Calculated properties

Q: What does PBE hop and exchange barriers with kinetic Monte Carlo give for Pd/Pd(100) at −2% strain, 358 K and 0.001 ML/s?
A: The atoms swapped into the seed is 0.0 %.